{"formula": "Be2(CO3)F2", "sg": "Pba2", "xc": "r2SCAN meta-GGA", "total magnetic moment per formula unit [μB]": 0.00}
{"formula": "CdCrSn", "sg": "P4/nmm", "xc": "DFT-LDA", "total magnetic moment per formula unit [μB]": 0.00}